Simulation summary

Task: estimate the r²SCAN result for ScInSe$_{2}$ (space group R$\bar{3}$m, rhombohedral).
Answer: cell volume (hexagonal axes, 12 atoms) 306.0 Å³ and volume per atom 25.50 Å³

Task: estimate the r²SCAN+rVV10 result for RbCO2N6 (space group P-1).
Answer: cell volume 269.8 Å³ and number of atoms in the cell 20

Task: estimate the rev-vdW-DF2 result for Y$_{2}$PdAg (space group P4/mmm, tetragonal).
Answer: volume of the conventional unit cell 89.87 Å³ and number of formula units Z 1

Task: estimate the SevenNet-0 (machine-learned potential) result for IrCo$_{2}$Pt (space group C2/m, monoclinic).
Answer: conventional cell volume 106.4 Å³ and number of formula units Z 2

Q: What does r²SCAN+rVV10 give for TiFeCoGe (space group F$\bar{4}$3m, cubic)?
A: The unit cell volume (Z = 4) is 190.7 Å³ and the volume per atom is 11.92 Å³.

Task: estimate the PBEsol result for Cu2GeTe3 (space group Imm2).
Answer: conventional cell volume 314.8 Å³ and number of formula units Z 2

Q: What does r²SCAN+rVV10 give for Ra$_{3}$V$_{2}$S$_{8}$ (space group R$\bar{3}$m, rhombohedral)?
A: The unit cell volume (hexagonal axes, 39 atoms) is 1056 Å³.

Task: estimate the r²SCAN+U result for Ca$_{3}$MgFe$_{4}$(CO$_{3}$)$_{10}$ (space group P1, triclinic).
Answer: conventional cell volume 521.3 Å³, number of atoms in the cell 48 and volume per atom 10.86 Å³